Simulation summary

Within DFT (r2SCAN), orthorhombic BaPbHf₂O₆ (space group Pmm2) is found to have a lattice constant a of 4.149 Å, a lattice constant b of 8.288 Å, a lattice constant c of 4.160 Å, a density of 9.256 g/cm³ and a mean distance to the nearest neighbour of 2.185 Å.